Simulation summary

formula  symmetry  case  method  remark  result
orthorhombic GaCl2  Pnna  -  r2SCAN+rVV10 and r2SCAN  -  dimensionless Fröhlich coupling strength for electrons 6.45; effective LO phonon energy ħω_LO 18 meV
tetragonal ZnSnP2  P-4m2  electrons as charge carriers  HSE06 with spin–orbit coupling  -  S (300 K, doping 1e+18 cm⁻³) -352 μV K⁻¹; S (300 K, doping 1e+19 cm⁻³) -172 μV K⁻¹; S (300 K, doping 1e+20 cm⁻³) -55 μV K⁻¹
Sr2Ta2O7  Cmc21  -  DFT-r2SCAN  has imaginary modes  lowest phonon frequency ω_min (imaginary shown as negative) -68 cm^-1; upper limit of the phonon spectrum 915 cm^-1; highest zone-center longitudinal optical phonon frequency 879 cm^-1
orthorhombic Cs2MnP2O7  Pnma  -  r2SCAN+U shifted to the HSE06 gap  -  RI at 589 nm (along a) 1.59; n_b(589 nm) 1.60; refractive index along the c axis at 589 nm 1.61
tetragonal Pd5Ag2Sb  I4/mmm  -  DFT-r2SCAN  -  unscreened intraband plasma energy 4.53 eV; smallest eigenvalue of the unscreened plasma frequency tensor 4.30 eV; −ε_1/ε_2 at 633 nm 0.42; solar-weighted absorptance of an optically thick sample 35 %; visible transmittance T_vis at a film thickness of 10 nm 24 %; hyperbolic bandwidth 0.00 eV
orthorhombic La6Pt4Bi  Cmcm  -  DFT-r2SCAN  -  Bi 6s electron count per atom (filled states) 1.6; band center ε_6s − E_F of occupied Bi states -10.76 eV; Bi 6p electron count per atom (filled states) 3.7; band center ε_6p − E_F of occupied Bi states -2.22 eV
cubic Cs2AuI  Fm-3m  -  DFT-PBEsol  -  static dielectric constant ε_0 8.7
monoclinic Cu2HgGeTe2Se2  C2  H_i center  DFT-HSE06  -  (+1/0) level relative to the valence band maximum 0.42 eV; (+1/0) level's depth below the conduction band minimum 0.00 eV
Co2Al2Si  P-3m1  +2% uniaxial strain along [0001]  r2SCAN+rVV10  -  electronic density of states near the Fermi level (within about 0.2 eV) 0.586 states/eV per atom; strain-induced change in total energy 4.230 meV atom⁻¹; uniaxial tensile stress (negative in compression) 5.319 GPa
InSe  Pnnm  -  DFT-r2SCAN  -  volume per atom 27.7 Å³ per atom
monoclinic CaLaMgTaO6(101) surface  Pc  -  DFT-r2SCAN  -  surface formation energy 1.47 J/m^2
monoclinic Pd3Au2Al2  C2/m  -  DFT-r2SCAN  -  elastic stiffness constant C46 -5.2 GPa
orthorhombic Zr2PtN  Cmcm  -  DFT-r2SCAN  -  resistivity–mean free path product along the worst axis 19.4 ×10⁻¹⁶ Ω m²
orthorhombic Fe3Te2  Ibam  -  r2SCAN+rVV10  -  volume per atom 20.6 Å³ per atom
hexagonal CuZn7  P-6m2  -  DFT-r2SCAN  -  ε_2^inter(0.5 eV) 50; ε_2^inter(0.75 eV) 11; ε_2^inter(1 eV) 5.3; ε_2^inter(1.25 eV) 6.1; ε_2^inter(1.5 eV) 27; ε_2^inter(2 eV) 50
Ti4Ru5Si  P4/mmm  (101) surface, 11.9 Å film  r2SCAN+SOC  -  electronic density of states near the Fermi level (within about 0.2 eV) 0.379 states/eV per atom
Mn5FeCo4  P4/mmm  -  DFT-r2SCAN  -  crystal density 7.92 g/cm3; energy relative to competing phases 166 meV atom⁻¹; E_coh 4.03 eV per atom; density of states at the Fermi level 0.65 per eV per atom
monoclinic HfTaNiSi2  C2/m  -  DFT-r2SCAN  -  unscreened intraband plasma energy 2.83 eV; smallest eigenvalue of the unscreened plasma frequency tensor 2.38 eV; lowest plasmon energy 19.88 eV; solar-weighted absorptance of an optically thick sample 48 %; visible transmittance T_vis at a film thickness of 10 nm 24 %; hyperbolic bandwidth 0.00 eV
trigonal Ba3CoSb2O9  P-3m1  -  r2SCAN+U and PBEsol+U  -  static dielectric constant ε_0 19.0
tetragonal ThRh2B2C  I4/mmm  -  DFT-r2SCAN  -  small-sphere absorption in water over the 400–700 nm range 13 μm²/μm³; small-sphere absorption in water over the 700–1350 nm range 4.5 μm²/μm³
triclinic MgGaF5  P-1  -  RPA@r2SCAN  doubtful: it includes the strain energy of another functional's geometry  formation energy from the elements -3.07 eV per atom
tetragonal Ti5Mn4Pd  P4/mmm  -  DFT-r2SCAN  -  Ti 3d electron count per atom (filled states) 2.9; band center ε_3d − E_F of occupied Ti states -1.88 eV; Mn 3d electron count per atom (filled states) 6.0; band center ε_3d − E_F of occupied Mn states -1.73 eV; Pd 4d electron count per atom (filled states) 9.2; band center ε_4d − E_F of occupied Pd states -4.18 eV
rhombohedral SrNb2V2O11  R-3m  -  DFT-r2SCAN  -  hole eff. mass (ab plane) 1.5 mₑ
Li2Tl2STeSe2  P1  -  DFT-HSE06  -  computed bandgap energy 1.56 eV
cadmium germanium arsenide (110)/cadmium silicon arsenide (110) stack, fit 3  -  -  DFT-HSE06  this method missed its lab check  ΔE_v (CdGeAs2 relative to CdSiAs2) 0.27 eV; ΔE_c (CdGeAs2 relative to CdSiAs2) -0.74 eV
orthorhombic Cr5Fe  Cmmm  -  DFT-r2SCAN  -  resistivity–mean free path product along the worst axis 53.0 ×10⁻¹⁶ Ω m²; current spin polarisation P -4 %
CsPuCl6  C2/m  -  r2SCAN+rVV10  -  magnetic moment per atom 0.00 μ_B/atom
ε-Cu3Sn(001) surface  Pmmn  -  DFT-r2SCAN  -  surface formation energy 0.89 J/m^2
monoclinic ZrO2  -  V_O center  DFT-HSE06  at or just beyond a band edge in HSE06  (−1/−2) level relative to the valence band maximum 5.28 eV; (−1/−2) level's depth below the conduction band minimum -0.07 eV
trigonal SrMgZnF6  P-31c  -  DFT-r2SCAN  -  computed bandgap energy 6.14 eV
tetragonal LaVSn  P4/nmm  -  DFT-r2SCAN  -  La 5d electron count per atom (filled states) 2.1; band center ε_5d − E_F of occupied La states -1.96 eV; La 4f electron count per atom (filled states) 0.2; band center ε_4f − E_F of occupied La states -1.30 eV; V 3d electron count per atom (filled states) 3.8; band center ε_3d − E_F of occupied V states -1.37 eV
orthorhombic Y3Ni2Sn2  Immm  -  DFT-r2SCAN  -  Ni–Ni nearest-neighbor distance 2.22 Å; shortest Ni–Sn distance 2.61 Å; shortest Y–Ni distance 2.87 Å